Computed values

As3In4RbTe2 (P-4m2) by r2SCAN meta-GGA => cell volume 323.1 Å³, number of atoms in the cell 10